{"compound": "Al4PtNiCo2", "space_group": "Pmm2", "method": "r²SCAN", "net magnetic moment μ [μ_B/atom]": 0.24}
{"compound": "Zn3Se2Te", "space_group": "Imm2", "method": "PBEsol", "effective mass of electrons [m0]": 0.09}
{"compound": "Al2Ru2Sc", "space_group": "P4/mbm", "method": "r²SCAN", "remark": "elastically unstable", "elastic stiffness constant C11 [GPa]": 172, "elastic stiffness constant C12 [GPa]": 244, "elastic stiffness constant C13 [GPa]": 82.2, "elastic stiffness constant C33 [GPa]": 354, "elastic stiffness constant C44 [GPa]": 79.3, "elastic stiffness constant C66 [GPa]": 54.3}
{"compound": "AlGa2ScN4", "space_group": "I-4", "method": "r²SCAN+rVV10", "reciprocal of the direction-averaged inverse hole effective mass [m0]": 2.624}
{"compound": "Fe2Ni8Rh", "space_group": "C2/m", "method": "r²SCAN", "plasma frequency [eV]": 4.72, "Fermi velocity vF (rms) [×10⁵ m/s]": 3.25, "electrical resistivity times electron MFP [×10⁻¹⁶ Ω m²]": 11.1, "minimum plasma frequency [eV]": 4.48, "max. plasma freq. [eV]": 5.02, "ρ0λ along the best axis [×10⁻¹⁶ Ω m²]": 9.92}
{"compound": "film of zinc selenide (110) (F-43m) on yttrium scandate (001) (Pnma)", "method": "r²SCAN+rVV10", "work of interfacial separation [J m⁻²]": 1.30, "closest atomic contact across the interface [Å]": 1.95, "interfacial dipole [eV]": 0.883}
{"compound": "HgCsPo", "space_group": "Immm", "method": "HSE06", "calculated band gap [eV]": 0.20}
{"compound": "Sc5SbSe5", "space_group": "C2/m", "method": "r²SCAN", "volume-normalized absorption cross section of a small nanosphere in water (400–700 nm) [μm²/μm³]": 9.0, "volume-normalized absorption cross section of a small nanosphere in water (700–1350 nm) [μm²/μm³]": 14}
{"compound": "Ti2Al0.5Sn0.5C", "space_group": "P6_3/mmc", "system": "disordered solid solution", "method": "r²SCAN", "mean nearest-neighbour Ti–Al distance [Å]": 2.91, "mean nearest-neighbour Ti–Sn distance [Å]": 2.93, "mean nearest-neighbour Al–Al distance [Å]": 3.02, "mean nearest-neighbour Al–Sn distance [Å]": 3.10, "mean nearest-neighbour Sn–Sn distance [Å]": 3.20}
{"compound": "AuPtO2", "space_group": "P2/m", "method": "PBEsol", "near-Fermi-level density of states (DOS, window half-width ≈ 0.2 eV) [states/eV per atom]": 0.402}
{"compound": "SrY2InO", "space_group": "P4/mmm", "method": "r²SCAN", "real part ε1 of the complex permittivity for 633 nm light": -4.0, "imaginary part of the dielectric function at 633 nm": 21}
{"compound": "C9H13CuN4S4", "space_group": "P-1", "method": "r²SCAN+rVV10", "average Bader volume of Cu [Å^3]": 12.6, "average Bader volume of C [Å^3]": 9.4, "average Bader volume of N [Å^3]": 12.4, "average Bader volume of H [Å^3]": 6.1, "average Bader volume of S [Å^3]": 26.4}